Computed values

At the DFT-LDA level, La₃P₃Se₂Sr₃Te (space group Cm) (remark: doubtful: it includes the strain energy of another functional's geometry) shows a mixing enthalpy with respect to R3m SrLaPSe and R3m SrLaPTe of 8.588 meV per atom.